Calculations on the WRu7(10-10) surface [P-6m2] (terminated by 2 Ru over WRu and, on the other side, terminated by 2 Ru over 2 Ru and WRu) with r2SCAN yield an averaged surface energy E_surf of 2.99 J/m2 and a mean tensile surface stress averaged over in-plane directions of 3.6 N/m.
Calculations on NaLiNd7Al3O16 [Cm] with r2SCAN yield an elastic shear modulus of 92 GPa and a Young's modulus (Y) of 231 GPa.
Calculations on gallium-germanium-tellurium glass (30 at.% Ga, 38 at.% Ge and 32 at.% Te) with r2SCAN+rVV10 (remark: a learned potential made the glass) yield a harmonic phonon specific heat at 500 K of 0.274 J/g·K and a harmonic phonon specific heat at 600 K of 0.276 J/g·K.
Calculations on LaAlGe [I41md] with r2SCAN yield a calculated density of 5.60 g/cm3, a formation energy with respect to competing phases of -65 meV per atom, a cohesive energy (E_coh) of 4.60 eV/atom and a density of states at the Fermi energy of 0.12 per eV per atom.